Simulation summary

Task: estimate the r2SCAN meta-GGA result for TaMoB2 in Amm2.
Answer: volume of the unit cell 86.00 Å³ and number of atoms in the cell 8